formula  symmetry  method  result
TiW  Pm-3m  r²SCAN  volume of the conventional unit cell (Z = 1) 31.70 Å³
Cr2GaC  #160  r²SCAN  volume of the conventional unit cell (hexagonal axes) 130.5 Å³; number of formula units Z 3